Simulation summary

We ran r²SCAN+rVV10 on LiInPaBr6 [P-31c] and found that its Pa magnetic moment is 0.97 Bohr magnetons.
When GaSeCl [P21/m, No. 11] is calculated with r²SCAN+D3(BJ), the mean atomic volume is 26.1 A^3/atom.
When Cs2NaTiF6 [C2/m, No. 12] is calculated with r²SCAN+U, the net magnetic moment μ is 0.10 Bohr magnetons per atom.
When a small hole polaron in SrS3 [P-421m, No. 113] is calculated with r²SCAN, the self-trapping energy is 0.19 eV, the level energy relative to the VBM (E − E_VBM) is 0.65 eV and the distortion energy E_dist is 0.46 eV.
We ran r²SCAN+rVV10 on Mo2Se3S [P3m1, No. 156] (at 600 K) and found that its third-order force as a percentage of the second-order force for classical thermal displacements is 17, its four-phonon scattering as a percentage of all scattering of heat-carrying phonons is 4 and its percentage of κ_lat carried by phonon coherences is 0.00.
We ran r²SCAN on the Si 2p level in Ni4Ge3Si [P21/m, No. 11] (reference: silicon, in space group 227) and found that its binding energy with respect to E_F is 99.22 eV, its binding energy shift ΔE_B is 0.43 eV, its initial-state shift is 0.83 eV and its screening contribution to the core-level shift is -0.40 eV.
We ran r²SCAN on Cd3ZnO4 [Cmmm, No. 65] and found that its elastic shear modulus is 51.0 GPa, its Young modulus is 137 GPa, its Poisson ratio (ν) is 0.34, its calculated density is 7.90 g/cm^3, its bulk modulus of elasticity is 140 GPa and its universal anisotropy is 0.23.
When MgZnSi2P4 [I-4, No. 82] is calculated with GGA-PBEsol, the directionally averaged hole effective mass (harmonic mean) is 0.304 m_e, the Voigt–Reuss–Hill shear modulus is 41.66 GPa, the Young's modulus (Voigt–Reuss–Hill average) is 107.2 GPa, the second-order elastic constant C11 is 125.6 GPa and the second-order elastic constant C12 is 60.56 GPa.
We ran HSE on MgCd3Hg2S6 [P3m1] (+0.8% uniaxial strain along [11-20]) and found that its theoretical energy gap is 1.34 eV.
We ran PBEsol+D3(BJ) on Al4GaNP4 [Imm2] (+2% uniaxial strain along [001]) and found that its theoretical lowest direct band-gap energy E_dir is 0.587 eV.
We ran r²SCAN on ScMgNi2 [P4/mmm] and found that its electric field gradient asymmetry η at the nickel nucleus is 0.00, its magnitude of the Ni quadrupole coupling constant is 3.06 MHz and its frequency of the uppermost Ni NQR line is 1.53 MHz.
When conduction electrons in ZnInAlTeSe3 [P1, No. 1] is calculated with r²SCAN + SOC, the 300 K Seebeck coefficient when doped to 1e+18 carriers per cubic centimeter is -283 uV/K, the 300 K Seebeck coefficient when doped to 1e+19 carriers per cubic centimeter is -114 uV/K and the 300 K Seebeck coefficient when doped to 1e+20 carriers per cubic centimeter is -52 uV/K.